Task: estimate the DFT (r2SCAN) result for Ca7Ge3P2 in Cmmm.
Answer: cell volume per atom 29.9 Å3/atom

Q: What does DFT (r2SCAN) give for Ni7AlAs2 in I4/mmm?
A: The cell volume per atom is 12.3 Å3/atom.